DFT results

| crystal | symmetry | system | theory | remark | result | experimental value |
|---|---|---|---|---|---|---|
| C6H6O2S | P21/c | - | r2SCAN+rVV10 | - | elastic tensor component C<sub>46</sub> -1.9 GPa | - |
| Hg<sub>6</sub>S<sub>4</sub>SeTe | P3m1 | uniaxially strained by -1% along [11-20] | LDA | - | total energy per atom referenced to zero strain 0.266 meV atom⁻¹; uniaxial stress (tension positive) -0.364 GPa | - |
| pyrochlore praseodymium stannate | - | - | HSE06 | 4f levels left out | calculated smallest direct band-gap energy E<sub>g</sub>,dir 4.38 eV; calculated band gap including spin-orbit coupling 4.37 eV; calculated spin-orbit-corrected direct band-gap energy 4.37 eV | - |
| cubic SrTe(100) deposited on hexagonal WSe<sub>2</sub>(0001) | - | - | r2SCAN+rVV10 | - | work of separation 0.310 J m⁻²; shortest film–substrate distance 3.61 Å; interface dipole potential -0.0824 eV | - |
| Dy<sub>2</sub>Co<sub>2</sub>Al | Immm | - | r2SCAN | - | highest spin magnetic moment μ<sub>spin</sub> in any atom-centred sphere with 4f moments left out 1.15 μ_B | - |
| Sr5YZn6 | Cmmm | - | r2SCAN | - | wavelength at the reflectance minimum 630 nm; reflectance at the dip 52 % | - |
| BiGaAl<sub>2</sub>O<sub>6</sub> | C2/c | - | r2SCAN shifted to the HSE06 gap | - | n (λ = 589 nm, E at 10° to a) 1.94; b-axis refractive index at 589 nm 1.99; n(589 nm) at 16° from c 2.03 | - |
| K2Te3 | Pnma | Te vacancy, site 4c at 0.24 0.25 0.79 | r2SCAN+rVV10 with HSE06 band edges | further charges may be stable | transition level (0/2-) above E<sub>v</sub> 1.03 eV; transition level (0/2-) below E<sub>c</sub> 0.23 eV | - |
| V<sub>2</sub>WSiGe<sub>5</sub> | P1 | uniaxially strained by -2.4% along [010] | PBEsol | - | average DOS within approximately ±0.2 eV of the Fermi level 0.510 states/eV per atom; total energy per atom referenced to zero strain 7.815 meV atom⁻¹; uniaxial stress (tension positive) -7.407 GPa | - |
| ZrF4 | P42/m | - | r2SCAN | - | high-frequency dielectric constant 2.71; ionic dielectric constant 8.27; RI 1.65; birefringence δ 0.003; reflectance in the transparent region below the gap 0.060; optical polarizability 5.25 Å³ per formula unit | ZrF4 (monoclinic, C2/c): refractive index 1.59 (at 589 nm) |
| C<sub>10</sub>H<sub>8</sub>Br<sub>4</sub>Cu<sub>2</sub>S<sub>8</sub> | P2<sub>1</sub>/c | - | r2SCAN+rVV10 | - | spectral extent of optical hyperbolicity 0.28 eV; avg. Im ε<sub>inter</sub> for λ from 800 to 2500 nm 2.2 | - |
| HfIrSi | Pnma | - | r2SCAN | - | elastic tensor component C<sub>11</sub> 366 GPa; elastic tensor component C<sub>12</sub> 153 GPa; elastic tensor component C<sub>13</sub> 145 GPa; elastic tensor component C<sub>22</sub> 351 GPa; elastic tensor component C<sub>23</sub> 168 GPa; elastic tensor component C<sub>33</sub> 402 GPa | - |
| stannite SnHgCu$_2$Te$_4$ | - | - | r2SCAN+rVV10 | - | −Re(ε)/Im(ε) at a wavelength of 250 nm 0.123 | - |
| YBeBi | Cmcm | - | r2SCAN+rVV10 | - | calculated bandgap energy 0.00 eV | - |
| Ba<sub>0.9</sub>Ca<sub>0.1</sub>WO<sub>4</sub> | I4<sub>1</sub>/a | random mixed crystal | r2SCAN | - | mixing energy 8.0 meV atom⁻¹; Ω (regular solution model) 0.535 eV per shared site; density ρ 6.32 g/cm^3; V/V<sub>Vegard</sub> − 1 0.1 % | - |
| MgZn<sub>3</sub>Se<sub>4</sub> | P-43m | - | r2SCAN | - | E above hull 14 meV atom⁻¹; cohesive energy 3.02 eV atom⁻¹; density ρ 4.71 g/cm^3 | - |
| Ba<sub>3</sub>CdCo<sub>2</sub>O<sub>6</sub> | Pnma | - | r2SCAN+U | - | r2SCAN+U BTE phonon MFP at 50% thermal conductivity accumulation at 300 K 15.6 nm; relative weight of four-phonon processes in the scattering of heat-conducting phonons at 300 K (r2SCAN+U Boltzmann transport) 17.0 % | - |
| L12 Pt3Ag | Pm-3m | dilute Al solute | r2SCAN | it replaces Ag; with a chemical potential of -0.16 eV for the replaced atom | ΔH<sub>sol</sub> (elemental solute reference) -2.95 eV | - |
| Cu5AuZn7 | Imm2 | - | r2SCAN | - | absorption cross section per particle volume (C<sub>abs</sub>/V) for a small sphere immersed in water, 400 to 700 nm 11 μm²/μm³; absorption cross section per particle volume (C<sub>abs</sub>/V) for a small sphere immersed in water, 700 to 1350 nm 3.1 μm²/μm³ | - |
| Sc5Mg4Co2 | Pbam | - | r2SCAN | - | plasma frequency ω<sub>p</sub> 1.81 eV; r.m.s. Fermi speed 1.83 ×10⁵ m/s; bulk resistivity × electron mean free path 31.3 ×10⁻¹⁶ Ω m²; lowest Drude plasma frequency 0.95 eV; largest principal value of ω<sub>p</sub> 2.38 eV; figure of merit ρλ along the optimal transport axis 19.9 ×10⁻¹⁶ Ω m² | - |
| ZrCd(101) | P4/nmm | film 8.7 angstroms in thickness | r2SCAN | - | vacuum work function 3.64 eV | - |
| La<sub>2</sub>Ir<sub>4</sub>Ge<sub>3</sub>As | P-4m2 | - | r2SCAN | - | ε<sub>2</sub>^inter(3 eV) 12; ε<sub>2</sub>^inter(5 eV) 11 | - |
| Zr<sub>5</sub>Ru<sub>6</sub>Al | Immm | - | r2SCAN | - | real part of the relative permittivity at 633 nm 8.8; ε″(633 nm) 22 | - |
| ZrNCl on phosphorene | - | - | r2SCAN+rVV10 | - | interlayer binding energy 14.19 meV Å⁻²; vertical distance between the layers 3.444 Å; interface dipole energy -0.103 eV | - |
| YNi2Au3 | Cm | - | r2SCAN | - | density ρ 13.38 g/cm^3; ΔE vs. competing phases 43 meV atom⁻¹; cohesive energy 4.41 eV atom⁻¹; density of states at the Fermi level 0.31 per eV per atom | - |
| NaCu<sub>2</sub>SnF<sub>8</sub> | Cmmm | - | r2SCAN+U | - | absolute value of the spin moment μ<sub>S</sub> at the Cu site (SOC included) 0.42 μ_B; net spin moment with SOC 0.99 μB per formula unit | - |
| AuAlS<sub>2</sub> | R-3m | - | LDA | - | incompressibility 92 GPa | - |
| Ca<sub>2</sub>Ag<sub>4</sub>F<sub>9</sub> | C2/c | - | r2SCAN | - | ΔE<sub>f</sub> -2.37 eV atom⁻¹ | - |
| Ca2Pd2Cu4P5 | I4/mmm | - | r2SCAN | - | lattice parameter a 4.043 Å; c 24.61 Å | - |
| TiAlSi | Cmcm | - | r2SCAN | - | elastic tensor component C<sub>11</sub> 232 GPa; elastic tensor component C<sub>12</sub> 59.2 GPa; elastic tensor component C<sub>13</sub> 122 GPa; elastic tensor component C<sub>22</sub> 239 GPa; elastic tensor component C<sub>23</sub> 30.4 GPa; elastic tensor component C<sub>33</sub> 269 GPa | - |
| CaLaPt<sub>2</sub>In<sub>4</sub> | Amm2 | - | r2SCAN | - | DOS(E<sub>F</sub>) 0.49 per eV per atom | - |
| MgCd<sub>3</sub>S<sub>4</sub> | P-43m | indium-for-cadmium substitution (In<sub>Cd</sub>), optimal growth conditions for forming the defect | r2SCAN+rVV10 with HSE06 band edges | - | E<sub>form</sub> at the VBM (q = +1) -1.83 eV; E<sub>form</sub> at the VBM (q = 0) 0.82 eV; E<sub>form</sub> at the VBM (q = -1) 4.18 eV | - |